hexagonal Al1 Au1 Cu1 Mg3 Y3 in P-6, hexagonal was studied in r²SCAN, where its elastic constant C11 equals 101 GPa, its elastic constant C12 equals 37.4 GPa, its elastic constant C13 equals 57.2 GPa, its elastic constant C33 equals 88.0 GPa and its elastic constant C44 equals 58.1 GPa.
Within r²SCAN, Ag6TiF12 in R-3 is found to have an elastic constant C11 of 73.0 GPa, an elastic constant C12 of 53.4 GPa, an elastic constant C13 of 53.8 GPa, an elastic constant C33 of 86.2 GPa, an elastic constant C44 of 7.1 GPa and an elastic constant C14 of 0.0 GPa.
hexagonal Ba3 Ga2 In3 in P63/mmc, hexagonal was studied in r²SCAN, where its elastic constant C11 equals 63.0 GPa, its elastic constant C12 equals 18.1 GPa, its elastic constant C13 equals 23.8 GPa, its elastic constant C33 equals 59.5 GPa and its elastic constant C44 equals 17.9 GPa.
orthorhombic Ag5 Pt7 in Pmm2, orthorhombic was studied in r²SCAN, where its elastic constant C44 equals 72.8 GPa, its elastic constant C55 equals 66.8 GPa and its elastic constant C66 equals 36.5 GPa.